Computed values

Q: What does SevenNet-l3i5 (machine-learned potential) give for PtRu₃Sc₂ (space group R3̄m, No. 166)?
A: The conventional cell volume (hexagonal axes) is 301.7 Å³ and the number of formula units Z is 3.

Q: What does PBEsol give for Ta3Nb4 (space group I4/mmm)?
A: The cell volume V is 246.3 Å³, the number of atoms in the cell is 14 and the volume per atom is 17.59 Å³.

Q: What does r²SCAN give for Bi₂Cs₂O₅ (space group P1, No. 1)?
A: The cell volume (9 atoms) is 205.2 Å³ and the volume per atom is 22.80 Å³.

Task: estimate the LDA result for NbBiSe₄ (space group Pmn2₁, No. 31).
Answer: conventional cell volume 303.1 Å³, number of formula units Z 2 and volume per atom 25.26 Å³

Q: What does PET-OMat-S (machine-learned potential) give for PbZn2STe2 (space group Imm2)?
A: The conventional cell volume (Z = 2) is 376.6 Å³ and the volume per atom is 31.38 Å³.

Q: What does PBE give for CoY₂ (space group I4/mcm, No. 140)?
A: The unit-cell volume (Z = 4) is 280.8 Å³.

Q: What does MACE-MPA-0 (machine-learned potential) give for Y2HfZrO7 (space group Cm)?
A: The unit cell volume is 613.1 Å³ and the number of formula units Z is 4.

Task: estimate the r²SCAN result for Ti₂Ta₂GeSi (space group P4mm, No. 99).
Answer: volume of the unit cell 94.91 Å³ and number of formula units Z 1

Q: What does r2SCAN+rVV10 give for Ag2CdSiTeSe3 (space group Cm)?
A: The cell volume is 424.6 Å³ and the number of atoms in the cell is 16.

Q: What does r²SCAN give for Y5ZrN6 (space group C2/m)?
A: The cell volume (24 atoms) is 338.2 Å³.

Q: What does PBEsol give for ZnCuO₂ (space group C2/m, No. 12)?
A: The unit cell volume (16 atoms) is 151.4 Å³.

Task: estimate the r²SCAN result for RhCa₂O₄ (space group Pbam, No. 55).
Answer: cell volume (Z = 2) 171.6 Å³ and volume per atom 12.26 Å³

Q: What does SevenNet-l3i5+D3(BJ) (machine-learned potential) give for rhombohedral Sb₂Se₃?
A: The volume of the unit cell (hexagonal axes) is 388.5 Å³, the number of atoms in the cell is 15 and the volume per atom is 25.90 Å³.

Q: What does r2SCAN+rVV10 give for CsTlGa2I8 (space group P-3)?
A: The unit cell volume is 531.1 Å³ and the number of formula units Z is 1.

Q: What does r²SCAN give for CuNb3O8 (space group C2/c)?
A: The cell volume V is 555.9 Å³ and the number of formula units Z is 4.

Task: estimate the r2SCAN+rVV10 result for SnLaI (space group P3̄m1, No. 164).
Answer: cell volume (Z = 2) 222.6 Å³ and volume per atom 37.10 Å³

Task: estimate the MACE-MPA-0 (machine-learned potential) result for InTaSe₂ (space group P6̄m2, No. 187).
Answer: conventional cell volume 96.81 Å³ and number of atoms in the cell 4

Task: estimate the r2SCAN+D3(BJ) result for wurtzite AlSb.
Answer: unit cell volume (Z = 2) 116.5 Å³

Task: estimate the r2SCAN+D3(BJ) result for InBi₃S₆ (space group R3m, No. 160).
Answer: unit cell volume (hexagonal axes) 752.7 Å³, number of formula units Z 3 and volume per atom 25.09 Å³

Task: estimate the LDA result for ZrSe₂ (space group R3̄m, No. 166).
Answer: unit cell volume (hexagonal axes, Z = 3) 219.6 Å³

Q: What does r²SCAN give for Au₅CuLa₆ (space group Immm, No. 71)?
A: The cell volume V (24 atoms) is 636.0 Å³.

Q: What does r²SCAN give for Lu5Sn3 (space group P63/mcm)?
A: The unit cell volume (Z = 2) is 417.0 Å³.

Q: What does r²SCAN give for MnFe3Si4 (space group R3)?
A: The cell volume (hexagonal axes) is 266.9 Å³ and the number of atoms in the cell is 24.

Q: What does r²SCAN give for In2AlP2As (space group P-3m1)?
A: The unit cell volume is 119.1 Å³, the number of atoms in the cell is 6 and the volume per atom is 19.86 Å³.